Q: What does r2SCAN+D3(BJ) give for tetragonal Zr$_{3}$S$_{2}$ in I4/mmm, No. 139?
A: The density of states within about 0.4 eV of the Fermi level is 0.470 states/eV per atom and the highest zone-centre vibration of the computed cell is 328.5 cm⁻¹.

Task: estimate the HSE06 result for rhombohedral Nb$_{5}$TiN$_{6}$ in R32, No. 155.
Answer: density of states within about 0.4 eV of the Fermi level 0.288 states/eV per atom

Q: What does r²SCAN give for Sc replacing Y (Sc$_\text{Y}$) (site 3 of 3) in tetragonal Ag$_{4}$Y$_{3}$Mg in P4/mmm, No. 123 (on 1 of 12 sublattice sites)?
A: The density of states within about 0.4 eV of the Fermi level is 0.677 states/eV per atom.

Task: estimate the LDA result for orthorhombic Cr$_{2}$O in Pbcn, No. 60.
Answer: density of states within about 0.4 eV of the Fermi level 1.067 states/eV per atom

Q: What does TASK give for tetragonal Al$_{2}$Ti in I4$_{1}$/amd, No. 141 (under biaxial strain of -2.4% in the (100) plane)?
A: The density of states within about 0.4 eV of the Fermi level is 0.370 states/eV per atom.

Task: estimate the optPBE-vdW result for orthorhombic Ta$_{6}$CN$_{5}$ in Amm2, No. 38.
Answer: density of states within about 0.4 eV of the Fermi level 0.134 states/eV per atom

Experimentally, MnSn2 (I4/mcm) has an ordered moment of 2.36 μB (CuAl2 (C16) type, for Mn, 77 K, neutron diffraction).
Q: What does r²SCAN give for MnSn2 in I4/mcm?
A: The density of states within about 0.4 eV of the Fermi level is 0.640 states/eV per atom, the spin polarisation near the Fermi level is -30.10 % and the largest spin moment on one atom is 3.544 μB.

Task: estimate the AM05 result for cubic Pt$_{6}$Mg$_{2}$B in Fm$\bar{3}$m, No. 225.
Answer: density of states within about 0.4 eV of the Fermi level 0.491 states/eV per atom